{"compound": "Sr3SiO", "space_group": "Pnma", "system": "Dy on Sr's site, site 4c at 0.01 0.25 0.06, in the growth that favours it most", "method": "r2SCAN+rVV10 with HSE06 band edges", "formation energy with Fermi level in mid gap [eV]": 0.43}
{"compound": "Cu2Al2Te3Se", "space_group": "C2, no. 5", "system": "Er on the Cu site, under the most favorable growth conditions for the defect", "method": "r2SCAN+rVV10 with HSE06 band edges", "remark": "further charges may be stable", "formation energy with Fermi level in mid gap [eV]": 3.72}
{"compound": "β-Zn2P2O7", "system": "H at an interstitial site, under the most favorable growth conditions for the defect", "method": "r2SCAN with HSE06 band edges", "formation energy with Fermi level in mid gap [eV]": 0.84}
{"compound": "K2Sn(NH2)6", "space_group": "R-3, no. 148", "system": "O on the N site, in equilibrium with the competing phases the host would decompose into", "method": "r2SCAN with HSE06 band edges", "remark": "further charges may be stable", "formation energy with Fermi level in mid gap [eV]": 0.27}
{"compound": "orthorhombic AgAlO2", "system": "Mg on the Al site, in equilibrium with the competing phases the host would decompose into", "method": "r2SCAN with HSE06 band edges", "remark": "further charges may be stable", "formation energy with Fermi level in mid gap [eV]": 1.48}
{"compound": "InAl2As3", "space_group": "Cc", "system": "Al on In's site, in the growth that favours it most", "method": "r2SCAN+rVV10 with HSE06 band edges", "formation energy with Fermi level in mid gap [eV]": 0.07}
{"compound": "Ag2Ga2TeS3", "space_group": "C2, no. 5", "system": "Tm on the Ag site, under the most favorable growth conditions for the defect", "method": "r2SCAN with HSE06 band edges", "remark": "further charges may be stable", "formation energy with Fermi level in mid gap [eV]": 1.66}
{"compound": "2H-MoSe2", "system": "antisite Se on the Mo sublattice, under the most favorable growth conditions for the defect", "method": "r2SCAN+rVV10 with HSE06 band edges", "remark": "further charges may be stable", "formation energy with Fermi level in mid gap [eV]": 2.98}
{"compound": "NaCdAs", "space_group": "Pnma, no. 62", "system": "As self-interstitial, under the most favorable growth conditions for the defect", "method": "r2SCAN with HSE06 band edges", "remark": "further charges may be stable", "formation energy with Fermi level in mid gap [eV]": 2.00}
{"compound": "SrCa3Ge2", "space_group": "Pmc2_1, no. 26", "system": "As on the Ge site, 2b position, fractional coordinates 0.5, 0.15, 0.28, optimal growth conditions for forming the defect", "method": "r2SCAN with HSE06 band edges", "formation energy with Fermi level in mid gap [eV]": -0.11}
{"compound": "ZnSnSbAs", "space_group": "Cc, no. 9", "system": "antisite Sn on the Zn sublattice, under the most favorable growth conditions for the defect", "method": "r2SCAN+rVV10 with HSE06 band edges", "remark": "further charges may be stable", "formation energy with Fermi level in mid gap [eV]": 0.96}
{"compound": "SbO(AsO4)", "space_group": "P2_12_12_1, no. 19", "system": "Si on the As site, under the most favorable growth conditions for the defect", "method": "r2SCAN with HSE06 band edges", "remark": "further charges may be stable", "formation energy with Fermi level in mid gap [eV]": 1.45}